DFT results

NbIr3 (P6_3/mmc) / PBEsol / ab-plane electron-phonon resistivity at room temperature 9.469 micro-ohm cm / c-axis ρ_e-ph at room temperature 6.729 micro-ohm cm / λ 0.215 / conduction-electron mean free path at room temperature 17.90 nm
ZrTiSi2O8 (I-4m2) / PET-MAD-S 1.6+D3(BJ) (machine-learned potential) / mixing energy relative to ZrSiO4 and TiSiO4 in the I41/amd structure 23.63 meV per atom
Sr2FePtO6 (C2/m) / r2SCAN+U / D(E_F) with spin-orbit interaction 0.43 per eV per atom
CoSe, sheet, two layers, turned 180°, Se over Se / rVV10 / DOS within ~0.2 eV of E_F 1.102 states/eV per atom / bilayer binding energy 0.384 J m-2
Co2Al3 (I4/mmm), 4.5 GPa / r2SCAN / calculated E_gap 0.00 eV
LaCu2AlSi (P4/nmm) / r2SCAN / formation enthalpy -0.55 eV atom⁻¹
Mg13Sb9 (R-3m) / r2SCAN+rVV10 / magnetic moment 0.00 μB per atom
NbNi3Si2 (C2/m) / r2SCAN / DOS at the Fermi level 0.66 per eV per atom
C6H8Cl4N4Pt (C2/c) / r2SCAN+rVV10 / conduction-band density-of-states effective mass 6.5 m0 / effective density of states at the conduction band edge at room temperature 4.2e+20 cm^-3 / energy of the next conduction band above the lowest one 0.00 eV / m_h* 16 m0 / density-of-states mass m_d* for holes 16 m0 / effective density of states in the valence band at room temperature 1.5e+21 cm^-3
Tl4AtBr3 (Cmmm) / r2SCAN+rVV10 / mean Bader charge on thallium atoms 0.63 e / mean Bader charge on astatine atoms -0.50 e / mean Bader charge on bromine atoms -0.68 e
MgHgIrCu3 (R3m) / r2SCAN / mass density 11.38 g/cc / average nearest-neighbor distance ⟨d_NN⟩ 2.595 Å / average distance between Mg and its 16 nearest neighbours 2.972 Å / average distance between Hg and its 16 nearest neighbours 2.973 Å
AgAuP3 (C2/m) / HSE06 + SOC / undoped σ/τ along the least conducting axis at room temperature 1.5e-05 ×10¹⁸ per Ω m s / undoped σ/τ along the least conducting axis at 600 K 0.0089 ×10¹⁸ per Ω m s / undoped σ/τ along the least conducting axis at 900 K 0.097 ×10¹⁸ per Ω m s
Ba4Sr3Mg (P4/mmm) / r2SCAN / formation enthalpy -0.02 eV atom⁻¹
Co4PdAl5 (P4/mmm), (101) surface, 5.5 Å film / HSE06 (remark: doubtful: it includes the strain energy of another functional's geometry) / specific surface energy 1.69 J m-2
cubic ZnS(110) with a cubic NdSe(100) overlayer / r2SCAN+rVV10 (remark: this method failed a lab check: work of separation) / work of interfacial separation 0.78 J m-2
Cs3Rb2(O2)4 (C2/m) / r2SCAN+rVV10 / formation enthalpy -1.03 eV atom⁻¹
Ru2FeGa (P4/mmm) / r2SCAN + SOC / Ru orbital moment for magnetization along the c axis -0.017 μB / Fe orbital moment for magnetization along the c axis 0.059 μB / orbital contribution to the Ru magnetic moment with spins oriented along the a axis -0.004 μB
La on AlP(110) / r2SCAN / interface energy E_int -2.48 J m-2
PrRu4P12 (Im-3) / LAK / orientation-averaged shear modulus G 106 GPa / isotropic Young's modulus 260 GPa / ν_iso 0.224 / elastic modulus C11 289 GPa / elastic modulus C12 90.6 GPa / elastic modulus C13 90.6 GPa
alpha-aluminum(III) oxide (R-3c), hydrogen–oxygen complex (H_i–O_i) / PBE0 (remark: the host may rearrange around H_i–O_i(-3)) / association energy ((H_i–O_i)[3−] formed from H_i[−] + O_i[2−], energy cost of separating the pair) -0.25 eV
Rb3LiCe2Se6 (C2/m) / r2SCAN+rVV10 / normalized first moment of the occupied Se 4p projected density of states about the VBM -0.99 eV
Mn3Al9Si (P6_3/mmc), substitutional molybdenum on the manganese site (MoMn), 1 of 6 replaced / PET-OMat-S (machine-learned potential) / substitutional energy 0.64 eV
MnFe2 (Fd-3m) / r2SCAN / magnetic moment 1.59 μB per atom
Ba2SrAl2P4 (C2/m), phosphorus hopping between interstitial positions, path: the easiest that leads in all three directions / r2SCAN+rVV10 on a learned potential's paths / migration barrier E_m for 3D percolation 2.39 eV
wurtzite zinc monosulfide, substitutional calcium on the zinc site (CaZn), 1 of 18 replaced / r2SCAN / unit-cell edge length a 3.844 Å / lattice constant c 6.291 Å / mean dopant–neighbour distance over the 4 closest atoms 2.628 Å / per-atom volume change ΔV/V_0 2.722 %
Zn4TeSSe2 (Pm) / HSE06@PBE / calculated E_gap 1.64 eV
C10H11N3O2S (Cc) / r2SCAN+rVV10 / mean Bader atomic volume of carbon 9.2 Å^3 / mean Bader atomic volume of hydrogen 5.1 Å^3 / mean Bader atomic volume of oxygen 17.3 Å^3 / mean Bader atomic volume of nitrogen 13.7 Å^3 / mean Bader atomic volume of sulfur 27.3 Å^3
Pd2Pt3Sn2 (C2/m) / r2SCAN / interband imaginary permittivity ε″ at 0.5 eV 52 / interband imaginary permittivity ε″ at 0.75 eV 33 / interband imaginary permittivity ε″ at 1 eV 27 / interband imaginary permittivity ε″ at 1.25 eV 24 / interband imaginary permittivity ε″ at 1.5 eV 22 / interband imaginary permittivity ε″ at 2 eV 19
Mg4Pd3As (R-3m) / r2SCAN / DOS at the Fermi level 0.33 per eV per atom
Mg0.5V0.5B2 (P6/mmm), disordered solid solution / r2SCAN / formation enthalpy -0.46 eV atom⁻¹
ZrRhPtAu (Pmmm) / r2SCAN / absorptive part ε_2 of the interband dielectric function averaged from 800 to 2500 nm 14
Sc4O4Se3 (Amm2) / Boltzmann transport at a constant relaxation time (r2SCAN's bands fitted to HSE06's, with spin-orbit coupling) / maximum n-type power factor at 600 K (τ = 10 fs) 54.0 μW/(cm K²) / (S²σ)_max for electron doping along the highest-PF axis (CRTA, τ = 10 fs, T = 600 K) 156.6 μW/(cm K²) / peak thermoelectric power factor (PF) for holes at 600 K with a constant relaxation time of 10 fs 73.1 μW/(cm K²) / (S²σ)_max for hole doping along the highest-PF axis (CRTA, τ = 10 fs, T = 600 K) 186.8 μW/(cm K²) / electron conductivity effective mass at n = 10²¹ cm⁻³ and 600 K 0.26 m0 / Seebeck coefficient at 600 K and an electron concentration of 10²¹ cm⁻³ in the constant relaxation time approximation -41 μV/K